AgLiO [I4/mmm] | r2SCAN shifted to the HSE06 gap | refractive index at 589 nm (across c) 2.36 | refractive index at 589 nm (along c) 2.23
Ni₈La₃Ca [R3m] | r2SCAN meta-GGA | electrons per atom (filled shells, La 5d) 2.7 | band centre from the Fermi level (filled shells, La 5d) -2.71 eV | electrons per atom (filled shells, La 4f) 0.3 | band centre from the Fermi level (filled shells, La 4f) -1.86 eV | electrons per atom (filled shells, Ni 3d) 8.9 | band centre from the Fermi level (filled shells, Ni 3d) -1.83 eV